Computed values

When VSiC₂ (R3m) is calculated with r2SCAN-L (remark: doubtful: it includes the strain energy of another functional's geometry), the formation energy is -0.01 eV/atom.